Simulation summary

compound & space group & system & theory & result \\
\hline
Ru$_2$Mo & C2/m & (110) surface plane, 7.8-Å-thick slab & DFT-PBEsol & mean density of states in a window of roughly ±0.2 eV centred on E$_F$ 1.030 states/eV per atom \\
Sn$_2$In$_3$Ni$_4$Sb & P3m1 & -3.6% biaxial strain parallel to (0001) & DFT-r2SCAN & mean density of states in a window of roughly ±0.2 eV centred on E$_F$ 0.343 states/eV per atom; ΔE vs. the undeformed cell 24.68 meV atom⁻¹; average in-plane stress (tensile positive) -6.241 GPa \\
Ba2ZnAu & P3m1 & - & WC & mean density of states in a window of roughly ±0.2 eV centred on E$_F$ 0.936 states/eV per atom \\
AlScCuSe$_2$Te$_2$ & C2 & - & DFT-r2SCAN & mean density of states in a window of roughly ±0.2 eV centred on E$_F$ 0.220 states/eV per atom \\
Sn$_4$CuPd$_2$ & R-3m & 4 GPa & DFT (LDA) & mean density of states in a window of roughly ±0.2 eV centred on E$_F$ 0.355 states/eV per atom \\
ZrTiTa2Si2 & P4mm & - & DFT-PBEsol & mean density of states in a window of roughly ±0.2 eV centred on E$_F$ 0.471 states/eV per atom \\
NiEuGe$_3$ & I4mm & - & DFT-r2SCAN & mean density of states in a window of roughly ±0.2 eV centred on E$_F$ 0.501 states/eV per atom; degree of spin polarisation around E$_F$ 37.14 %; maximum spin magnetic moment on a single atom 6.801 μB \\
rutile VO2 & P42/mnm & -1.5% uniaxial strain along [110] & DFT-PBEsol & mean density of states in a window of roughly ±0.2 eV centred on E$_F$ 0.499 states/eV per atom; degree of spin polarisation around E$_F$ 85.88 %; maximum spin magnetic moment on a single atom 0.875 μB; ΔE vs. the undeformed cell 3.260 meV atom⁻¹; uniaxial tensile stress (negative in compression) -7.396 GPa \\
V6IrGe & Pm-3 & - & DFT-HSE06 & mean density of states in a window of roughly ±0.2 eV centred on E$_F$ 0.632 states/eV per atom; Hill shear modulus 109.1 GPa; VRH Young's modulus 283.9 GPa; elastic constant C$_{11}$ 436.8 GPa; elastic constant C$_{12}$ 137.9 GPa; elastic constant C$_{44}$ 88.26 GPa \\
ZnLiGe & P6$_3$/mmc & - & r2SCAN+SOC & mean density of states in a window of roughly ±0.2 eV centred on E$_F$ 0.211 states/eV per atom \\
NiV$_2$TiSi$_2$ & R-3m & (11-20) surface plane, 7.4-Å-thick slab & DFT-PBEsol & mean density of states in a window of roughly ±0.2 eV centred on E$_F$ 1.009 states/eV per atom \\
Ta2Zn & Fmmm & +2% uniaxial strain along [010] & DFT-r2SCAN & mean density of states in a window of roughly ±0.2 eV centred on E$_F$ 0.699 states/eV per atom; mean carrier speed at the Fermi energy 4.618 10⁵ m/s; ΔE vs. the undeformed cell 3.574 meV atom⁻¹; uniaxial tensile stress (negative in compression) 3.267 GPa \\
TiIrSi & P-62m & - & MS2 & mean density of states in a window of roughly ±0.2 eV centred on E$_F$ 0.600 states/eV per atom \\
CsCl-type RuTi & - & - & DFT-r2SCAN & mean density of states in a window of roughly ±0.2 eV centred on E$_F$ 0.222 states/eV per atom; mean carrier speed at the Fermi energy 7.463 10⁵ m/s \\